DFT results

Formula  Space group  Case  measured  Theory  Remark  Result
Co4Ag3  R-3m  +1.5% uniaxial strain along [11-20], other dimensions held  -  PBEsol+DMFT  -  γ 119.00 mJ/(mol K²)
tetragonal La2Hf2O5S2  I4/mmm, no. 139  -  -  DFT-r2SCAN  -  Cv (T = 50 K) 44 J/(mol K); Cv (T = 100 K) 118 J/(mol K); Cv (T = 200 K) 197 J/(mol K); Cv (T = 298 K) 230 J/(mol K); Cv (T = 600 K) 261 J/(mol K); Cv (T = 1000 K) 270 J/(mol K)
hexagonal Ti6CoIn2  P-62m, no. 189  -  -  DFT-r2SCAN  -  convex hull distance ΔE_hull 57 meV per atom; atomisation energy per atom 4.38 eV/atom; total DOS at the Fermi energy 1.12 per eV per atom; unrenormalized Sommerfeld coefficient γ0 23.76 mJ/(mol K²); ρ 6.02 g/cm³
monoclinic Sr2Rh2As  C2/c, no. 15  -  -  DFT-r2SCAN  -  convex hull distance ΔE_hull 64 meV per atom; atomisation energy per atom 4.17 eV/atom; total DOS at the Fermi energy 0.15 per eV per atom; unrenormalized Sommerfeld coefficient γ0 1.75 mJ/(mol K²); ρ 6.69 g/cm³
orthorhombic AgCo5Al6  Cmmm, no. 65  -  -  PBEsol+DMFT  -  γ 40.32 mJ/(mol K²)
hexagonal TiAl3  P6_3/mmc, no. 194  -  TiAl3 (I4/mmm): linear thermal expansion coefficient 13.5 10⁻⁶/K, linear thermal expansion coefficient 14 10⁻⁶/K; TiAl3 (I4/mmm): linear thermal expansion coefficient 10.65 10⁻⁶/K (293 to 1143 K), heat capacity 98.38 J/(mol K) (298 K)  PET-OMAD-S (machine-learned potential)  -  frequency of the lowest Γ-point optical mode (negative values denote imaginary frequencies) 94.25 cm-1; mean linear thermal expansivity at 300 K 7.770 ppm/°C; linear thermal expansion coefficient perpendicular to the c axis at 300 K 8.289 ppm/°C; linear thermal expansion coefficient parallel to the c axis at 300 K 6.730 ppm/°C; overall Grueneisen parameter (T = 300 K) 0.937; molar heat capacity at constant pressure and 300 K 88.76 J/(mol K)
tetragonal Sr2CuAgN  P4/mmm, no. 123  -  -  DFT-r2SCAN  -  convex hull distance ΔE_hull 104 meV per atom; atomisation energy per atom 3.38 eV/atom; total DOS at the Fermi energy 0.38 per eV per atom; unrenormalized Sommerfeld coefficient γ0 4.45 mJ/(mol K²); ρ 5.51 g/cm³
V  Im-3m  -  Sommerfeld coefficient 9.8 mJ/(mol K²) (bcc)  PBEsol+DMFT  -  γ 5.552 mJ/(mol K²)
orthorhombic Ti4Fe2Si5  Ibam, no. 72  -  -  DFT-r2SCAN  -  convex hull distance ΔE_hull 44 meV per atom; atomisation energy per atom 5.30 eV/atom; total DOS at the Fermi energy 0.46 per eV per atom; unrenormalized Sommerfeld coefficient γ0 12.0 mJ/(mol K²); ρ 4.90 g/cm³
Y4ZnS2  Cmcm  -  -  r2SCAN, harmonic, at constant volume  -  constant-volume heat capacity at 298 K (r2SCAN, harmonic approximation) 163.8 J/(mol K)
cubic Na2Rh  Fm-3m, no. 225  pressure: 3 GPa  -  PBEsol+DMFT  -  γ 15.072 mJ/(mol K²)
orthorhombic Cu3TeF8  C222, no. 21  -  -  PBEsol+DMFT  -  γ 45.34 mJ/(mol K²)
Z-phase TaCrN  P4/nmm, no. 129  (100)-plane biaxial strain: +0.5%  -  PBEsol+DMFT  -  γ 2.700 mJ/(mol K²)
tetragonal Zn2Co2N  P4/mmm, no. 123  -  -  PBEsol+DMFT  -  γ 14.330 mJ/(mol K²)
cubic YPd4Au3O12  Im-3, no. 204  -  -  DFT-r2SCAN  -  convex hull distance ΔE_hull 50 meV per atom; atomisation energy per atom 4.04 eV/atom; total DOS at the Fermi energy 0.43 per eV per atom; unrenormalized Sommerfeld coefficient γ0 20.4 mJ/(mol K²); ρ 9.41 g/cm³; ΔHf (incl. SOC) -0.812 eV/atom
orthorhombic MgAlON  Pca2_1, no. 29  -  -  DFT-r2SCAN  -  Cv (T = 50 K) 2.8 J/(mol K); Cv (T = 100 K) 16.0 J/(mol K); Cv (T = 200 K) 46.0 J/(mol K); Cv (T = 298 K) 66.0 J/(mol K); Cv (T = 600 K) 88.8 J/(mol K); Cv (T = 1000 K) 95.6 J/(mol K)
cubic Ba2Sr6PtIn  Fm-3m, no. 225  -  -  DFT-r2SCAN  -  convex hull distance ΔE_hull 82 meV per atom; atomisation energy per atom 2.59 eV/atom; total DOS at the Fermi energy 0.68 per eV per atom; unrenormalized Sommerfeld coefficient γ0 16.1 mJ/(mol K²); ρ 3.58 g/cm³; ΔHf (incl. SOC) -0.287 eV/atom
tetragonal CrIr4Rh2Pd  P-4m2, no. 115  -  -  PBEsol+DMFT  -  γ 23.040 mJ/(mol K²)
tetragonal LaZrRh  P4/nmm, no. 129  -  -  DFT-r2SCAN  -  convex hull distance ΔE_hull 0.0 meV per atom; atomisation energy per atom 5.65 eV/atom; total DOS at the Fermi energy 0.97 per eV per atom; unrenormalized Sommerfeld coefficient γ0 6.87 mJ/(mol K²); ρ 7.46 g/cm³
Co3(BO3)2  P21212  -  -  r2SCAN+U  -  S_vib(50 K) 7 J/(mol K); S_vib(100 K) 36 J/(mol K); S_vib(200 K) 109 J/(mol K); S_vib(298 K) 174 J/(mol K); S_vib(600 K) 322 J/(mol K); S_vib(1000 K) 450 J/(mol K)
a-Fe–Nb–B (82 at.% Fe, 5 at.% Nb and 13 at.% B)  -  -  -  DFT-r2SCAN  a learned potential made the glass; some cells are partly ordered  vibrational entropy at 300 K 3.25 k_B per atom; zero-point energy 43.8 meV per atom
AuSi7(P2O7)8  P-1  -  -  a learned potential, harmonic, on a structure that the potential relaxed and DFT didn't  -  ω_upper/ω_lower of the lowest phonon gap (MLIP, 1 if none) 1.25; zero-point vibrational energy (ZPVE) from a machine-learning interatomic potential 109.4 meV per atom; vibrational entropy at 298 K from a machine-learning potential 952 J/(mol K)
fluorite-type PtSn2  -  -  -  PET-OMAD-S (machine-learned potential)  -  frequency of the lowest Γ-point optical mode (negative values denote imaginary frequencies) 128.4 cm-1; mean linear thermal expansivity at 300 K 12.75 ppm/°C; overall Grueneisen parameter (T = 300 K) 1.961; molar heat capacity at constant pressure and 300 K 74.64 J/(mol K); S_298.15 132.69 J/(mol K)
monoclinic CoZnSn  P2_1/m, no. 11  -  -  DFT-r2SCAN  -  convex hull distance ΔE_hull 93 meV per atom; atomisation energy per atom 3.10 eV/atom; total DOS at the Fermi energy 0.39 per eV per atom; unrenormalized Sommerfeld coefficient γ0 2.76 mJ/(mol K²); ρ 8.08 g/cm³; ΔHf (incl. SOC) 0.055 eV/atom